Within PET-OMat-S (machine-learned potential), triclinic nickel tantalate (P-1, No. 2) is found to have a volume of the unit cell of 348.9 Å³, a number of formula units Z of 3 and a volume per atom of 12.92 Å³.